First-principles data

| Compound | Space group | Functional | Remark | Result |
|---|---|---|---|---|
| Ni3Pt12Al | No. 123 | r2SCAN meta-GGA | - | nickel 3d occupation number per atom 8.7; EF-referenced center of mass of the occupied Ni 3d partial DOS -1.97 eV; platinum 5d occupation number per atom 8.9; EF-referenced center of mass of the occupied Pt 5d partial DOS -3.66 eV; aluminum 3p occupation number per atom 2.1; EF-referenced center of mass of the occupied Al 3p partial DOS -5.17 eV |
| ordered Ca0.5Sr1.5Zn | No. 99 | SevenNet-0 (machine-learned potential) | - | second-order elastic constant C44 7.03 GPa; polycrystalline Poisson's ratio ν (Hill average) 0.300; polycrystalline longitudinal elastic wave velocity vl 2.901 km/s; isotropic aggregate VS 1.550 km/s; Debye temperature from elastic constants 155.2 K |
| CrTiTaO6 | P42nm | r2SCAN+U | - | convex hull distance ΔE_hull 0.0 meV atom⁻¹; calculated density 6.48 g/cm3; E_form (SOC) -3.016 eV atom⁻¹ |
| Ni2Pd3Pt2 | No. 12 | r2SCAN + spin-orbit coupling | - | μ_orb of Pt (spins ∥ b) 0.111 μ_B |
| SrZrGe2O7 | No. 5 | r2SCAN meta-GGA | signs depend on the cell's orientation | piezoelectric charge coefficient d34 -13.4 pC/N; piezoelectric charge coefficient d36 4.5 pC/N |
| La3SnN | No. 44 | DFT (PBEsol) | - | DOS within ~0.2 eV of EF 0.696 states/eV per atom; arithmetic mean of the Voigt and Reuss shear moduli 19.45 GPa; Young's modulus (Voigt–Reuss–Hill average) 52.06 GPa; ħω_p (directional average) 2.743 eV; directionally averaged resistivity–mean free path product 23.98 10⁻¹⁶ Ω m²; polycrystalline Poisson's ratio ν (Hill average) 0.339 |
| NiV2Se4S2 | No. 12 | r2SCAN+rVV10 | - | compression modulus 45 GPa |
| TaCr2 | No. 194 | HSE06 hybrid DFT | - | DOS within ~0.4 eV of EF 0.542 states/eV per atom |
| Sr3Ca3Ag4Zn2 | No. 12 | DFT (PBEsol) | - | DOS within ~0.4 eV of EF 0.719 states/eV per atom; arithmetic mean of the Voigt and Reuss shear moduli 16.45 GPa; Young's modulus (Voigt–Reuss–Hill average) 42.72 GPa; ω_max(Γ) of the simulation cell 161.6 cm-1; energy of mixing ΔE_mix (reference states: Ca3Ag2Zn and Sr3Ag2Zn, both in space group Cmmm) 16.69 meV atom⁻¹; polycrystalline Poisson's ratio ν (Hill average) 0.299 |
| a-Sb-S-Ge-P (31 at.% S, 22 at.% Ge and 11 at.% P, balance Sb) | - | r2SCAN with HSE06's shift | a learned potential made the glass | real part of the refractive index at 1550 nm 4.213 |
| HfTa6P4 | P-6m2 | DFT (PBEsol) | - | formation energy per atom -0.8 eV atom⁻¹ |
| Mg6GaO8 | No. 225 | r2SCAN meta-GGA | - | free-carrier plasma frequency 1.05 eV; Fermi-surface rms average of vF 1.18 ×10⁵ m/s; bulk resistivity × electron mean free path 62.5 ×10⁻¹⁶ Ω m²; current spin polarization -100 % |
| SrCuSi2 | No. 11 | r2SCAN meta-GGA | - | average Sr Bader charge 1.35 e; average Cu Bader charge -0.34 e; average Si Bader charge -0.50 e |
| LaPdIn2Si | Imm2 | DFT (PBEsol) | without LO-TO splitting | highest phonon wavenumber at q = 0 (without LO–TO splitting) 328 cm-1 |
| Sr2NbMoO6 | No. 12 | r2SCAN+U | - | net magnetization 0.0 μ_B/atom |
| C8H13Br2NO4 | No. 4 | r2SCAN+rVV10 | - | shear modulus G 5.9 GPa; elastic modulus (E) 15.3 GPa; Poisson's ratio (μ) 0.28; calculated density 2.08 g/cm3; bulk modulus under hydrostatic loading 11.5 GPa; universal anisotropy index A^U 0.40 |